First-principles data

According to Meep, on r2SCAN, Ni₅Cu₆ [C2/m, no. 12] has a wire-grid PER at 365 nm of 23.0 dB and an optical transmission through the wire-grid polarizer (WGP) at 365 nm of 66 %. At the r2SCAN level, Sr₂Al₃Ge [R3̄m, no. 166] shows an optical dielectric constant (real part, 633 nm) of -11 and an imaginary permittivity ε″ at 633 nm of 19. At the r2SCAN level, Sc₅Zr₄Ag [P4/mmm, no. 123] shows a heat of formation of -0.01 eV per atom. According to r2SCAN+U shifted to the HSE06 gap, Na₂NiCoF₆ [P2₁/c, no. 14] has a refractive index extrapolated to infinite wavelength of 1.47, an electronic dielectric constant of 2.17, an index of refraction at 589 nm of 1.48, a long-wavelength birefringence of 0.001, a double refraction for 589 nm light of 0.001 and an Abbe coefficient of 69. At the r2SCAN level, Y₂Co₂Ga [Immm, no. 71] shows an optical dielectric constant (real part, 633 nm) of -0.03 and an imaginary permittivity ε″ at 633 nm of 20. According to r2SCAN, La₆Ru₃Bi [P2₁/m, no. 11] has a density of states at the Fermi level of 0.54 per eV per atom. According to PBEsol, Cu-site Zn in LuCu₂O₄ [I4₁/a, no. 88] (on 1 of 8 sublattice sites) has an energy of substitution of -1.14 eV. According to r2SCAN, LaGe [Cmcm] has a heat of formation of -0.95 eV per atom. At the r2SCAN level, Rb2MoAs2O9 [P-1] shows a m*_h (5° off [011]) of 13 mₑ, a m*_h (13° off [11̄1]) of 26 mₑ and a m*_h (14° off [111̄]) of 49 mₑ. According to r2SCAN+U and HSE06, NiCr₂TiO₆ [R3, no. 146] has an electronic dielectric constant of 5.31, a lattice contribution to the static dielectric constant of 8.83, an index of refraction of 2.30, a birefringence of 0.026, an optical reflectivity at photon energies below E_g of 0.156 and an electronic contribution to the polarizability of 13.9 Å³ per formula unit. At the r2SCAN+SOC level, Zn₂PdO₄ [Imma, no. 74] (remark: The undoped crystal's own electrons and holes change the coefficient by 10 μV/K or more up to 10¹⁸ per cm³ at 300 K, up to 10²⁰ at 600 K and up to 10²⁰ at 900 K, and the second set's often at heavier doping and lower temperature too. Those values, of which some even have their sign reversed, hang on the gap, and on giving electrons and holes the same relaxation time. r2SCAN usually makes a gap too narrow. HSE06 gives these bands a gap of 1.53 eV) shows an intrinsic Seebeck coefficient at 300 K of -261 uV/K, an intrinsic Seebeck coefficient at 600 K of -170 uV/K and an intrinsic Seebeck coefficient at 900 K of -131 uV/K. At the rev-vdW-DF2 level, Ru substituting for Pt (site 1 of 3) in Pt3Al [P4/mbm] (1 in 24) shows a near-Fermi-level density of states (DOS, window half-width ≈ 0.4 eV) of 0.624 states/eV per atom.